Computed values

When CaTiN2 (space group #14) is calculated with GGA-PBE, the density is 3.06 g/cc, the decomposition energy ΔE_d (compound minus competing phases) is 55 meV/atom and the cohesive energy of the solid is 5.78 eV/atom.
We ran PET-MAD-S 1.6 (machine-learned potential) on TaVN (space group #156) and found that its lowest q = 0 optical phonon frequency ν_opt (minus sign if imaginary) is 101.3 1/cm.
When MgAl2S4 (space group R-3m) is calculated with r²SCAN, the formation energy from the elements is -1.37 eV/atom.
We ran PBE+D3(BJ) on a 2D sheet of Pt4Se7Te (space group #8) (1L nanosheet) and found that its energy of cleavage is 0.75 J m⁻².
When cesium hexafluorophosphate (space group #148) is calculated with HSE06, the calculated smallest direct gap is 10.02 eV.
When KPt2Se3 (space group #166) is calculated with GGA-PBE, the density is 6.86 g/cc, the decomposition energy ΔE_d (compound minus competing phases) is -49 meV/atom and the cohesive energy of the solid is 3.95 eV/atom.
When Ba2MgBiN (space group #123) is calculated with r2SCAN+rVV10, the magnetization M is 0.00 μB/atom.
When AgVCl3 (space group #194) is calculated with r2SCAN+U+rVV10, the formation energy from the elements is -0.99 eV/atom.
We ran r²SCAN on GdYH3 (space group #227) and found that its formation energy from the elements is -0.67 eV/atom.
When Zr substituting for In in wurtzite InN (space group P63mc) (1 in 18) is calculated with GGA-PBE, the calculated energy of the lowest unoccupied state relative to the highest occupied state is 0.000 eV.
We ran r2SCANh on calcite-type chromium borate and found that its largest atom-resolved magnetic moment is 2.47 Bohr magnetons, its μ_0M_s is 0.00 T and its energetic preference for ferromagnetism over the lowest-lying alternative ordering is -2 meV per magnetic atom.
We ran PBE+D3(BJ) on a 2D sheet of W2S3Se (space group #8) (layer count 5) and found that its energy of cleavage is 0.63 J m⁻².
We ran r2SCAN+rVV10 on CsRbSn2Br6 (space group Amm2) and found that its mean atomic volume is 37.4 A^3/atom.
We ran GGA-PBEsol on MgZn2SeTe2 (space group I-4m2) and found that its lowest q = 0 optical phonon frequency ν_opt (minus sign if imaginary) is 46.00 1/cm, its mean electronic dielectric constant ε_∞ is 7.386, its lattice thermal conductivity at 300 K, averaged over x, y and z is 6.981 W/(m·K), its phonon thermal conductivity κ_ph in the plane normal to c at 300 K is 8.059 W/(m·K), its average lattice thermal conductivity of the isotopically pure crystal at 300 K is 7.181 W/(m·K) and its directionally averaged long-wavelength refractive index is 2.718.
We ran r²SCAN on NiTa3S6 (space group #193) and found that its mean atomic volume is 17.3 A^3/atom.
When palladium hydride (space group #221) is calculated with r²SCAN, the density is 9.16 g/cc, the cohesive energy of the solid is 3.21 eV/atom and the DOS at the Fermi level is 0.474 per eV per atom. When PdH (Fm-3m) is measured, the cohesive energy is 3.29 eV per atom.
We ran GGA-PBE on BaLaON (space group P21/c) and found that its calculated smallest direct gap is 0.37 eV.
When Ga2AlP3 (space group #119) is calculated with LDA, the mean atomic volume is 19.8 A^3/atom.
When SrLaCl3 (space group #65) is calculated with r²SCAN, the formation energy from the elements is -2.24 eV/atom.
When LiNb2O4H (space group #166) is calculated with r2SCAN, averaged at 300 K, the avg. m_h* is 0.72 m₀.
We ran r²SCAN on Tl3TaSe4 (space group I-43m) and found that its calculated smallest valence-to-conduction band gap at the same k-point is 2.572 eV.
We ran LAK on TaW3 (space group #65) and found that its mean atomic volume is 16.7 A^3/atom.
We ran r²SCAN on LaHgF5 (space group #187) and found that its density is 6.94 g/cc, its decomposition energy ΔE_d (compound minus competing phases) is 137 meV/atom and its cohesive energy of the solid is 4.39 eV/atom.
When Pb2BrCl3 (space group #26) is calculated with r2SCAN+rVV10, the formation energy from the elements is -1.35 eV/atom.
When Lu3Fe5O12 (space group Ia-3d) is calculated with the learned potential PET-OMATPES, at its own relaxed structure and not DFT's, the volume after relaxation with a machine learning potential is 11.38 A^3/atom, the formation energy from a machine learning potential at its own optimized geometries is -2.487 eV/atom and the MLIP energy above competing phases (MLIP-relaxed structures) is 1 meV/atom.
When YRu2Si2 (space group I4/mmm) is calculated with r²SCAN, the ρ_0 × λ (∥ c) is 9.995 10⁻¹⁶ Ω m².
We ran HSE06+D3 on cyanogen chloride (space group #59) and found that its formation energy from the elements is 0.35 eV/atom.
We ran r2SCAN+rVV10 on TiO(IO3)2 (space group #36) and found that its density is 4.66 g/cc and its cohesive energy of the solid is 3.99 eV/atom.
We ran r2SCAN, for one domain at 0 K on Li2SiS3 (space group #36) and found that its abs(d_33) is 6.6 pC/N.
When awaruite (FeNi3) is calculated with GGA-PBE, the spin polarization of the current (negative for minority spin) is 66 % and the ω_p↑² − ω_p↓² (↑ majority spin, ↓ minority spin) is 23.6 eV².
When TaCoCuAl (space group #99) is calculated with GGA-PBEsol, the second-order elastic constant C13 is 148.3 GPa, the second-order elastic constant C33 is 257.7 GPa, the second-order elastic constant C44 is 132.2 GPa, the direction-averaged Drude plasma frequency is 4.610 eV, the free-carrier plasma energy in the ab plane is 5.229 eV and the c-axis unscreened plasma energy is 3.011 eV.
When lead sulfide (space group #198) is calculated with r2SCAN+rVV10, the density is 6.65 g/cc, the decomposition energy ΔE_d (compound minus competing phases) is 252 meV/atom and the cohesive energy of the solid is 3.51 eV/atom. Measurements on PbS (Fm-3m) find a cohesive energy of 574.2 kJ/mol (298 K). Measurements on PbS (galena, Fm-3m) find a density of 7.6 g/cm³.